Calculated properties

According to DFT-r2SCAN, the (100) facet of CuMg7O8 (space group P4/mmm, tetragonal) (outermost layer Mg4O4, subsurface CuMg3O4) has a work function of 3.62 eV.
According to DFT-r2SCAN, the (110) facet of L12 hafnium trialuminide (space group Pm-3m, cubic) (outermost layer 2 Al, subsurface HfAl) has a work function of 4.11 eV.
At the DFT-r2SCAN level, the (001) surface of Nb3As (space group P42/n) (ending in Nb (out of NbAs) over As (out of NbAs) and 2 Nb) shows a work function of 4.05 eV.
According to DFT-r2SCAN, the (112) surface of TaIr2Zn (space group I4/mmm) has a work function of 4.74 eV.
According to DFT-r2SCAN, the (10-10) facet of HfPo (space group P63/mmc, hexagonal) (9.6 Å thick layer) (remark: doubtful: the cells may differ in a second way, such as a distortion that only some of them made, so their differences needn't come from the stated change) has a work function of 3.83 eV.
According to DFT-r2SCAN, the (11-20) facet of FeGa2Zr6 (space group P-62m, hexagonal) (outermost layer Zr, subsurface 2 Zr) has a work function of 3.61 eV.
According to DFT-r2SCAN, the (010) facet of Ca3Ge4Ir2 (space group C2/m, monoclinic) (6.4 Å thick layer) has a work function of 3.88 eV.
At the DFT-r2SCAN level, the (110) surface of L12 ZrAl3 (space group Pm-3m) (ending in half a plane of ZrAl over 2 Al) shows a work function of 3.99 eV. Measurements on ZrAl3 (phase not stated) find a work function of 3.31 eV (1400 K, approximate).
At the DFT-r2SCAN level, the (10-11) facet of Mg2PtZn3 (space group R-3m, rhombohedral) (outermost layer half a layer of Zn, subsurface Mg) shows a work function of 3.62 eV.
According to DFT-r2SCAN, the (011) facet of AsS4Sc5 (space group Immm, orthorhombic) (outermost layer Sc, subsurface As) has a work function of 3.15 eV.
According to DFT-r2SCAN, the (101) surface of ZrFeSi (space group Pnma) (ending in ZrSi over Zr) has a work function of 3.52 eV.
According to HISS, the (110) facet of Mo5Ta4Ti (space group P4/mmm, tetragonal) (6.8 Å thick layer) has a work function of 4.87 eV.
At the DFT-r2SCAN level, the (30-2) facet of Nb2Si4V3 (space group P21/c, monoclinic) shows a work function of 4.31 eV.
At the DFT-r2SCAN level, the (100) facet of Al8CaFe4 (space group I4/mmm, tetragonal) (outermost layer CaAl4, subsurface Al) shows a work function of 4.05 eV.
According to DFT-HSE06, the (100) facet of GaLa2NiSi2 (space group Imm2, orthorhombic) (6.2 Å thick layer) has a work function of 3.65 eV.
At the rev-vdW-DF2 level, the (001) facet of STe2Zr (space group P21/m, monoclinic) shows a work function of 4.92 eV.